Computed values

Compound & Symmetry & Method & Result \\
\hline
cubic AgY$_{2}$Mg & Fm$\bar{3}$m, no. 225 & PET-OMat-S (machine-learned potential) & cell volume V (16 atoms) 410.6 Å³ \\
trigonal LaBaP$_{2}$O$_{8}$ & P$\bar{3}$m1, no. 164 & GAM & volume of the unit cell (Z = 1) 211.8 Å³; volume per atom 17.65 Å³ \\
cubic ordered GaSb$_{0.75}$As$_{0.25}$ & P$\bar{4}$3m, no. 215 & PBEsol & unit cell volume 217.3 Å³; number of atoms in the cell 8; volume per atom 27.16 Å³ \\
tetragonal Ni$_{6}$FeMn & P4/mmm, no. 123 & PBEsol & unit-cell volume 85.76 Å³; number of formula units Z 1 \\